[DFT-PBEsol] CrMoRu6 (P-6m2): unit cell volume (Z = 1) = 106.8 Å³
[DFT-r2SCAN] Zn₂GeON₂ (#36): conventional cell volume (24 atoms) = 275.0 Å³
[DFT-PBEsol] Sr3P2 (P-3m1): cell volume V = 147.8 Å³, number of formula units Z = 1, volume per atom = 29.56 Å³
[DFT-r2SCAN] SbGa3P4 (P3m1): cell volume V (Z = 1) = 181.4 Å³
[PET-OMAD-S (machine-learned potential)] ordered Ti₀.₇₅Zr₀.₂₅Si (#47): volume of the conventional unit cell = 119.9 Å³, number of atoms in the cell = 8, volume per atom = 14.98 Å³
[EAM (force field)] L12 Pt3Fe (Pm-3m): unit-cell volume = 55.68 Å³, number of formula units Z = 1
[r2SCAN+D4] IrTeBr (C2/m): volume of the conventional unit cell (Z = 4) = 307.8 Å³
[DFT-r2SCAN] LiBO2 (I-42d): unit cell volume (16 atoms) = 114.0 Å³
[r2SCAN+D4] La₅Au₂Bi₃Sb₂ (#139): unit cell volume (24 atoms) = 768.7 Å³
[SevenNet-0 (machine-learned potential)] AlP₂ (#191) (remark: doubtful: it relaxed to a cell whose proportions differ from the given one's by over 8%): cell volume V = 51.18 Å³, number of formula units Z = 1
[vdW-DF2] B2 YMg: conventional cell volume = 55.84 Å³, number of formula units Z = 1
[DFT-r2SCAN] β-Ca₂SiO₄ (#14): unit cell volume = 343.0 Å³, number of formula units Z = 4, volume per atom = 12.25 Å³
[DFT-r2SCAN] L12 LuPd₃: cell volume (Z = 1) = 66.79 Å³, volume per atom = 16.70 Å³
[DFT-r2SCAN] quaternary Heusler MnCoNiSn (#216): volume of the conventional unit cell = 220.1 Å³, number of formula units Z = 4, volume per atom = 13.76 Å³
[DFT (LDA)] hexagonal Y₂O₃ (#164): conventional cell volume (Z = 1) = 64.71 Å³
[DFT-r2SCAN] HfAuGa (P63mc): unit-cell volume = 109.4 Å³, number of atoms in the cell = 6